Computed values

formula  symmetry  method  computed VBM–CBM gap [eV]
Zr3W2  I4/mmm, tetragonal  r²SCAN  0.00